Computed values

With DFT (r2SCAN), we obtain for InPdSm in P-62m, No. 189 a Tc for a Coulomb pseudopotential of 0.10 with 4f moments neglected of 9.4 K and a Tc for a Coulomb pseudopotential of 0.16 with 4f moments neglected of 6.6 K.
Calculations on L21 InAu<sub>2</sub>Nd with DFT (r2SCAN) yield a Tc for a Coulomb pseudopotential of 0.10 with 4f moments neglected of 2.9 K and a Tc for a Coulomb pseudopotential of 0.16 with 4f moments neglected of 2.0 K.
Calculations on orthorhombic Pd2NdSi in Pnma with DFT (r2SCAN) yield a Tc for a Coulomb pseudopotential of 0.10 with 4f moments neglected of 1.1 K and a Tc for a Coulomb pseudopotential of 0.16 with 4f moments neglected of 0.29 K.
Calculations on TmAgSn in P63mc with DFT (r2SCAN) yield a Tc for a Coulomb pseudopotential of 0.10 with 4f moments neglected of 0.00 K and a Tc for a Coulomb pseudopotential of 0.16 with 4f moments neglected of 0.00 K.